DFT results

compound & symmetry & case & method & remark & result \\
\hline
NiAu & P4/nmm & under 8 GPa & HSEsol & - & computed band gap 0.00 eV \\
ordered ScGa$_{0.75}$Al$_{0.25}$ & Pmm2 & - & r2SCAN & - & relative change in magnetic moment per unit volumetric strain, (dM/M)/(dV/V) 0.09; K 78.7 GPa \\
MgFe2O2(BO3) & Pbam & - & r2SCAN+U & - & bulk modulus B$_0$ 173 GPa \\
Sr$_3$Te$_2$S & I4/mmm & Sr$_{\mathrm{i}}$ center & HSE06 & further charges may be stable & (+1/+2) double donor level above the valence band 2.12 eV; (+1/+2) double donor level below the conduction band 0.39 eV \\